Computed values

Calculations on ordered Sn<sub>0.2</sub>Si<sub>0.8</sub>C (P3m1) with PET-OMAD-S (machine-learned potential) yield a unit cell volume (10 atoms) of 114.0 Å³.